Computed values

1. VCr3Al2 (P4mm): r²SCAN mean spins with what they induce (V) 1.6 μB
2. Rb2CrBr6 (Fm-3m): r²SCAN mean spins with what they induce (Cr) 2.64 μB
3. Hf₃Fe₂In₃ (P6̄2m, #189): r²SCAN mean spins with what they induce (Fe) 1.24 μB
4. LiAlVF₆ (P3̄1c, #163): r2SCAN+U mean spins with what they induce (V) 3 μB
5. ZrFeSi (P4/nmm): r²SCAN mean spins with what they induce (Fe) 2.38 μB
6. MnTiV4O12 (C2): r2SCAN+U mean spins with what they induce (Mn) 5 μB
7. MgCrSi₂O₆ (C2/c, #15): r2SCAN+U mean spins with what they induce (Cr) 4 μB
8. Rb₂MnU₃O₁₁ (R3̄c, #167): r2SCAN+U mean spins with what they induce (Mn) 5 μB
9. Na2Mn2TiSe6 (C2/m): r²SCAN mean spins with what they induce (Mn) 4 μB
10. AcCoOsO₆ (P312, #149): r²SCAN mean spins with what they induce (Os) 1.98 μB
11. LaAg (Cmcm): r²SCAN mean spins with what they induce (La) 0.17 μB
12. MgCoP₂O₇ (P1̄, #2): r2SCAN+U mean spins with what they induce (Co) 3 μB